Computed values

1. MgCdZn5Se7 in R3m, rhombohedral: DFT-PBEsol average volume per atom 23.6 A^3/atom
2. CaCo2P2 in P4/nmm, tetragonal, (100) surface, d_slab = 7.7 Å: HISS mean density of states in a window of roughly ±0.2 eV centred on E_F 0.426 states/eV per atom
3. orthorhombic GeS(001)/M-LiTa3O8(110): r2SCAN+rVV10 work of separation (WoS) 0.31 J/m2, shortest distance across the interface 2.10 Å, interfacial dipole shift 1.00 eV
4. SrP2 in P2_1/c, monoclinic, absolute temperature 300 K: DFT-r2SCAN phonon thermal conductivity along the a axis 1.6 W/m·K, lattice thermal conductivity along the b axis 1.3 W/m·K, lattice part of the thermal conductivity along c 1.4 W/m·K
5. TiTaC2 in P4_2/mmc, tetragonal: G₀W₀@r2SCAN G0W0 electron lifetime at 2 eV 6.6 fs, electron inelastic mean free path λ at 2 eV in the G0W0 approximation 2.6 nm, electron inelastic mean free path λ at 5 eV in the G0W0 approximation 0.9 nm, quasihole lifetime at 2 eV from one-shot GW 16.2 fs, hot-hole inelastic mean free path λ_h at 2 eV from one-shot GW 11.0 nm
6. CaP6N12H4 in Cmce, orthorhombic: DFT-r2SCAN specific isochoric heat capacity c_v at T = 298 K 0.721 J/(g K)
7. Rb2SnCl6 in Fm-3m, holes: HSE06 with spin–orbit coupling maximum PF/τ at 300 K 26 ×10¹⁰ W/(m K² s), maximum PF/τ at 600 K 42 ×10¹⁰ W/(m K² s), maximum PF/τ at 900 K 50 ×10¹⁰ W/(m K² s)
8. Al2GeSe in I-42d, tetragonal, antisite Ge on the Se sublattice: r2SCAN with HSE06 band edges (remark: further charges may be stable) PL band width W(300 K) for hole capture by the -2 state 0.23 eV
9. ordered Hf0.5Ti0.5Sb0.5P0.5 in P6_3mc, hexagonal: DFT-r2SCAN CIE L* 74, a* value 2, b* value 2, chroma C* 2
10. silver arsenate (Ag3AsO4) in R3c, rhombohedral: DFT-r2SCAN number of electrons in occupied 2p states per O atom 5.0, occupied O 2p band centre relative to the VBM -4.00 eV
11. ZrBi in P2_13, cubic: DFT-r2SCAN mean density of states in a window of roughly ±0.2 eV centred on E_F 0.466 states/eV per atom, isotropic shear modulus μ (Hill approximation) 47.93 GPa, Young's modulus E in the Hill approximation 123.5 GPa, c11 181.6 GPa, c12 55.11 GPa, c44 39.75 GPa
12. Ti5Ir4Al in P4/mmm: PET-OMat-S (machine-learned potential) formation energy per atom -0.72 eV per atom
13. LaSiP3 in P2_1/c, monoclinic, P-site C, 4e (0.16, 0.06, 0.46): r2SCAN with HSE06 band edges (remark: further charges may be stable) zero-phonon energy for hole capture at a centre of charge -1 0.66 eV, Franck–Condon shift for hole capture at charge -1 0.21 eV, average phonon energy for hole capture in charge state -1 42 meV, Huang–Rhys factor S (lower bound, hole capture, q = -1) 5.0, classical barrier ΔE_b for non-radiative hole capture in the -1 charge state 0.24 eV, luminescence band maximum for radiative capture of a hole by the defect with charge -1 0.45 eV
14. Ba2CrTaO6 in Fm-3m, cubic: r2SCAN+U average on-site force constant of Ba 135 N/m, average on-site force constant of Cr 290 N/m, average on-site force constant of Ta 473 N/m, average on-site force constant of O 186 N/m
15. Sc2Se2S in C2/m, monoclinic: DFT-r2SCAN energy above the convex hull 68 meV per atom, energy of cohesion 5.19 eV per atom, volumetric mass density 3.92 g/cm^3
16. VWP2 in Imm2: PET-MAD-S 1.6 (machine-learned potential) lowest q = 0 optical phonon frequency ν_opt (minus sign if imaginary) 171.8 1/cm
17. Rb2OsBr4Cl2 in C2/m, monoclinic: r2SCAN+rVV10 E(VB) − E(VB−1) in the spin channel of the valence-band maximum 0.41 eV
18. AgMg2AlTe4 in I-42m, temperature: 300, carriers: holes, doping: 19: strained cells' stresses (r2SCAN+rVV10) input longitudinal modulus for the AMSET calculation 63 GPa
19. C6H2Cl2O4 in P2_1/c, monoclinic, ε_biax = +2% in the (001) plane: DFT (LDA) theoretical energy band gap 1.02 eV
20. CdSnAsSb in Cc, monoclinic, -2% [001] uniaxial strain: DFT-PBEsol E_strained − E_unstrained 2.362 meV per atom, applied uniaxial stress (σ > 0 for tension) -1.169 GPa
21. HfCoGe in Pnma, (100) surface, ending in Co over Ge: DFT-r2SCAN work function 4.81 eV
22. CrMnIrSi in F-43m, cubic, (110) surface, d_slab = 8.2 Å: DFT-HSE06 (remark: doubtful) magnetic moment per atom 0.25 Bohr magnetons per atom
23. TiInB in P-3m1, trigonal: DFT-r2SCAN theoretical energy band gap 0.00 eV
24. silicon diselenide (SiSe2) in P2_1/c, monoclinic, Se-site Br, 4e (0.49, 0.19, 0.73): r2SCAN+rVV10 with HSE06 band edges PL band width W(300 K) for hole capture by the 0 state 0.52 eV
25. Mn7Ni4Al5 in P4mm, tetragonal: DFT-r2SCAN decomposition energy ΔE_d (compound minus competing phases) 16 meV per atom, electronic density of states at the Fermi level N(E_F) 0.50 per eV per atom
26. CsAu3Pb4 in P4/mmm, tetragonal: DFT-r2SCAN modulus of rigidity 11 GPa, modulus of elasticity 31 GPa
27. cubic Ge(110)/tetragonal CuGaSe2(110) heterointerface: r2SCAN+rVV10 (remark: this method missed its lab check) conduction band lineup (film measured from the substrate) 0.31 eV
28. TiVNi6 in Cmmm, orthorhombic: SevenNet-0 (machine-learned potential) lowest q = 0 optical phonon frequency ν_opt (minus sign if imaginary) 112.8 1/cm
29. La2PtAu2 in C2/m, monoclinic: DFT-r2SCAN ρ × λ (worst axis) 33.6 ×10⁻¹⁶ Ω m²
30. CsAcS2 in R3m, rhombohedral: DFT-PBEsol (remark: doubtful) hole effective mass m_h* harmonically averaged over directions 1.946 mₑ
31. Mn2TaAl in P4/mmm, tetragonal: r2SCAN with spin–orbit coupling anisotropy constant K 9.51 MJ/m³, magnetocrystalline energy 1.7 meV per magnetic atom, μ₀H_K 29 T, magnetic hardness parameter κ 4.15, theoretical maximum energy product 138 kJ/m³, spin magnetization μ₀M 0.83 T
32. Hf3Pt12In in P4/mmm, tetragonal: DFT-r2SCAN average volume per atom 16.1 A^3/atom